Computed values

1. Y$_8$P$_3$OS$_4$ (R$\bar{3}$m, no. 166): r²SCAN mean Bader charge (Y) 1.78 e, mean Bader charge (P) -2.08 e, mean Bader charge (O) -1.58 e, mean Bader charge (S) -1.61 e
2. PdNaKF$_6$ (P312, no. 149): r²SCAN mean Bader charge (K) 0.93 e, mean Bader charge (Na) 0.91 e, mean Bader charge (Pd) 1.90 e, mean Bader charge (F) -0.62 e
3. C$_6$H$_4$Cu$_2$N$_4$S$_2$ (P2$_1$/c, no. 14): r2SCAN+rVV10 mean Bader charge (Cu) 0.71 e, mean Bader charge (C) 0.55 e, mean Bader charge (N) -1.35 e, mean Bader charge (H) 0.11 e, mean Bader charge (S) 0.13 e
4. Cd3AsI3 (Pm): r2SCAN+rVV10 mean Bader charge (Cd) 0.68 e, mean Bader charge (As) -0.71 e, mean Bader charge (I) -0.45 e
5. WIrCsO$_6$ (Imma, no. 74): r²SCAN mean Bader charge (Cs) 0.92 e, mean Bader charge (Ir) 2.17 e, mean Bader charge (W) 3.16 e, mean Bader charge (O) -1.04 e
6. Al$_2$PdMgSc$_4$ (R$\bar{3}$m, no. 166): r²SCAN mean Bader charge (Sc) 1.37 e, mean Bader charge (Mg) 1.26 e, mean Bader charge (Pd) -2.00 e, mean Bader charge (Al) -2.37 e
7. C$_{26}$H$_{34}$N$_4$ (P$\bar{1}$, no. 2): r2SCAN+rVV10 mean Bader charge (C) 0.15 e, mean Bader charge (H) 0.02 e, mean Bader charge (N) -1.08 e
8. Zr4CoIr (I422): r²SCAN mean Bader charge (Zr) 1.02 e, mean Bader charge (Co) -1.55 e, mean Bader charge (Ir) -2.52 e
9. ThGaInCl$_6$ (P$\bar{3}$1c, no. 163): r2SCAN+rVV10 mean Bader charge (In) 0.85 e, mean Bader charge (Ga) 0.77 e, mean Bader charge (Th) 2.61 e, mean Bader charge (Cl) -0.70 e
10. SnPtMg (Pnma, no. 62): r²SCAN mean Bader charge (Mg) 1.61 e, mean Bader charge (Pt) -1.91 e, mean Bader charge (Sn) 0.30 e
11. Sr11(CN2)2N6 (P42/mnm): r²SCAN mean Bader charge (Sr) 1.41 e, mean Bader charge (C) 1.58 e, mean Bader charge (N) -1.86 e
12. Mn$_3$SbP$_4$O$_{16}$ (Cm, no. 8): r2SCAN+U mean Bader charge (Mn) 1.83 e, mean Bader charge (Sb) 2.66 e, mean Bader charge (P) 3.87 e, mean Bader charge (O) -1.48 e
13. GaIr$_2$TiLa (I$\bar{4}$m2, no. 119): r²SCAN mean Bader charge (La) 1.56 e, mean Bader charge (Ti) 1.42 e, mean Bader charge (Ir) -1.63 e, mean Bader charge (Ga) 0.29 e
14. OsYCa$_2$O$_6$ (P2$_1$/c, no. 14): r²SCAN mean Bader charge (Ca) 1.60 e, mean Bader charge (Y) 2.20 e, mean Bader charge (Os) 2.35 e, mean Bader charge (O) -1.29 e
15. GaInMg$_2$Sr (I4mm, no. 107): r²SCAN mean Bader charge (Sr) 1.36 e, mean Bader charge (Mg) 1.34 e, mean Bader charge (In) -1.89 e, mean Bader charge (Ga) -2.15 e
16. Ru$_3$Ba$_4$O$_{10}$ (I4/mmm, no. 139): r²SCAN mean Bader charge (Ba) 1.57 e, mean Bader charge (Ru) 1.81 e, mean Bader charge (O) -1.17 e
17. NiLiSi$_4$O$_{10}$ (P2/c, no. 13): r2SCAN+U mean Bader charge (Li) 0.90 e, mean Bader charge (Ni) 1.62 e, mean Bader charge (Si) 3.36 e, mean Bader charge (O) -1.60 e
18. CuHf (P4mm, no. 99): r²SCAN mean Bader charge (Hf) 0.98 e, mean Bader charge (Cu) -0.89 e
19. AlPt$_2$ScBa (I$\bar{4}$m2, no. 119): r²SCAN mean Bader charge (Ba) 1.23 e, mean Bader charge (Sc) 1.57 e, mean Bader charge (Pt) -2.16 e, mean Bader charge (Al) 1.52 e
20. CsCO2F (P21/m): r²SCAN mean Bader charge (Cs) 0.93 e, mean Bader charge (C) 2.35 e, mean Bader charge (O) -1.30 e, mean Bader charge (F) -0.67 e
21. Re$_3$Ho$_2$Si$_5$ (P4/mnc, no. 128): r²SCAN mean Bader charge (Ho) 1.60 e, mean Bader charge (Re) -0.84 e, mean Bader charge (Si) -0.14 e
22. PuCaRa$_2$O$_6$ (C2/m, no. 12): r2SCAN+U mean Bader charge (Ra) 1.63 e, mean Bader charge (Ca) 1.58 e, mean Bader charge (Pu) 2.62 e, mean Bader charge (O) -1.24 e
23. V$_5$FeO$_{12}$ (P1, no. 1): r2SCAN+U mean Bader charge (Fe) 1.59 e, mean Bader charge (V) 2.21 e, mean Bader charge (O) -1.05 e
24. UAg$_2$K$_2$S$_4$ (C2/m, no. 12): r²SCAN mean Bader charge (K) 0.83 e, mean Bader charge (Ag) 0.31 e, mean Bader charge (U) 2.10 e, mean Bader charge (S) -1.09 e